According to MACE-MPA-0+D3(BJ) (machine-learned potential), beta-zirconium nitride bromide has a cell volume V (hexagonal axes) of 347.0 Å³ and a number of formula units Z of 6.
At the r2SCAN level, Ti3Mo2Zn [P4/mmm] shows a cell volume V of 94.44 Å³ and a number of atoms in the cell of 6.
At the HSEsol level, CdBrF [Pnma] shows a cell volume V (12 atoms) of 274.1 Å³.
At the r2SCAN level, ScZn2Ga [Cmcm] shows a cell volume V (Z = 8) of 541.4 Å³.
According to PET-MAD-S 1.6 (machine-learned potential), B2 caesium hydride has a cell volume V (Z = 1) of 55.70 Å³ and a volume per atom of 27.85 Å³.
According to rVV10, Swarts reagent (SbF3) [Cmcm] (remark: doubtful: it relaxed to a cell whose proportions differ from the given one's by over 8%) has a cell volume V of 227.5 Å³ and a number of formula units Z of 4.
According to SevenNet-l3i5 (machine-learned potential), SmScSi [I4/mmm] has a cell volume V of 285.6 Å³ and a number of formula units Z of 4.
According to HSE06, Y2RuNiZn [Imm2] has a cell volume V (Z = 2) of 191.5 Å³ and a volume per atom of 19.15 Å³.
According to SevenNet-l3i5+D3(BJ) (machine-learned potential), BeZn2F6 [C222] has a cell volume V of 336.9 Å³ and a number of formula units Z of 2.
According to rVV10, Cu2MnGa [Fm-3m] has a cell volume V (Z = 4) of 213.1 Å³ and a volume per atom of 13.32 Å³.
At the HISS level, ZrScRu2Co4C2 [I4/mmm] (remark: doubtful) shows a cell volume V (Z = 2) of 244.1 Å³.
According to r2SCAN, TiW2B4 [Immm] has a cell volume V of 133.6 Å³, a number of atoms in the cell of 14 and a volume per atom of 9.540 Å³.